{"formula": "AuMg₃Sr", "sg": "P2₁/m", "xc": "r2SCAN meta-GGA", "mean Bader charge (Sr) [e]": 1.29, "mean Bader charge (Mg) [e]": 0.53, "mean Bader charge (Au) [e]": -2.89}
{"formula": "In₂SrP₂", "sg": "R3̄m", "xc": "r2SCAN+rVV10 and r2SCAN", "mean longitudinal polar phonon [meV]": 37}
{"formula": "U₃ThCs₂O₁₂", "sg": "R3̄m", "xc": "r2SCAN meta-GGA", "distance to the next valence band [eV]": 0.00}
{"formula": "Ti₂CdO₅", "sg": "Cmcm", "xc": "r2SCAN meta-GGA", "density [g/cm³]": 4.81, "energy above competing phases [meV/atom]": 50, "cohesive energy [eV/atom]": 5.87}
{"formula": "ZrIr2Zn", "sg": "Fm-3m", "case": "on the lattice of ZrCu2Zn", "xc": "r2SCAN meta-GGA", "density of states within about 0.2 eV of the Fermi level [states/eV per atom]": 0.086, "resistivity times mean free path, ρλ (mean over directions) [10⁻¹⁶ Ω m²]": 76.90}
{"formula": "Zn₂GeSiP₄", "sg": "I4̄", "case": "valence-band holes", "xc": "HSE06 + spin-orbit coupling", "Seebeck coefficient at 900 K (doping 1e+18 per cm³) [μV/K]": 690, "Seebeck coefficient at 900 K (doping 1e+19 per cm³) [μV/K]": 492, "Seebeck coefficient at 900 K (doping 1e+20 per cm³) [μV/K]": 298, "Seebeck coefficient at 900 K (doping 1e+21 per cm³) [μV/K]": 126}
{"formula": "W₃ZrSr₂Ba₂O₆N₆", "sg": "C2", "xc": "r2SCAN+rVV10", "density [g/cm³]": 7.87, "energy above competing phases [meV/atom]": 11, "cohesive energy [eV/atom]": 6.42}
{"formula": "AgNdBaTe₂Se", "sg": "Cmcm", "xc": "HSE06 hybrid DFT", "remark": "4f levels left out", "theoretical band gap [eV]": 1.43}
{"formula": "VFe11Si4", "sg": "R-3m", "xc": "r2SCAN meta-GGA", "plasma frequency [eV]": 2.67, "rms Fermi velocity [×10⁵ m/s]": 2.29, "resistivity times mean free path [×10⁻¹⁶ Ω m²]": 17.6, "lowest plasma frequency [eV]": 0.98, "highest plasma frequency [eV]": 3.20, "resistivity times mean free path along best axis [×10⁻¹⁶ Ω m²]": 12.5}
{"formula": "Rh₅FeSc₆", "sg": "Immm", "xc": "r2SCAN meta-GGA", "shear modulus [GPa]": 65.9, "Young's modulus [GPa]": 171, "Poisson ratio": 0.30, "density [g/cm³]": 7.13, "hydrostatic bulk modulus [GPa]": 141, "universal anisotropy index": 0.16}
{"formula": "C₁₀H₇F₂MnO₂", "sg": "P1̄", "xc": "r2SCAN+rVV10", "distance to the next valence band [eV]": 0.00}
{"formula": "PdNb₅", "sg": "P4/mmm", "xc": "PET-OMAD-S (machine-learned potential)", "shear modulus (Hill average) [GPa]": 34.88, "Young's modulus (Hill average) [GPa]": 97.66, "elastic constant C11 [GPa]": 209.6, "elastic constant C12 [GPa]": 147.2, "elastic constant C13 [GPa]": 134.4, "elastic constant C33 [GPa]": 213.7}